First-principles data

the study of doping limits (r2SCAN+rVV10, against HSE06's band edges) gives stannite Cu2ZnSiTe4 (I-42m) an n-type dopability limit below the conduction-band minimum (CBM) of 0.698 eV and a p-type doping limit relative to the valence band maximum of -0.13 eV.
the study of doping limits (r2SCAN+rVV10, against HSE06's band edges) predicts that triclinic NaSiSe2 (P-1) has an n-type dopability limit below the conduction-band minimum (CBM) of 0.37 eV, a p-type doping limit relative to the valence band maximum of 0.67 eV and a lower of the n-type and p-type doping limits of 0.37 eV.
the study of doping limits (r2SCAN+rVV10, against HSE06's band edges) predicts that AgZnInTe3 (Cm) has an n-type dopability limit below the conduction-band minimum (CBM) of 0.35 eV and a p-type doping limit relative to the valence band maximum of -0.04 eV.